DFT results

| formula | space group | system | method | remark | result |
|---|---|---|---|---|---|
| Mn2Te3O8 | C2/c | (0 0 1) surface | r2SCAN+U | with the H2O split | adsorption energy of H2O at a cation site -0.52 eV; E_ads(H2O) − E_ads(NH3) on a metal or metalloid ion 0.13 eV |
| Mn2AuInTe2O12 | P-1 | (0 0 1) surface, on: cation | r2SCAN+U | - | adsorption energy of H2O at a cation site -1.31 eV; adsorption energy of NH3 at a cation site -2.04 eV; E_ads(H2O) − E_ads(NH3) on a metal or metalloid ion 0.73 eV |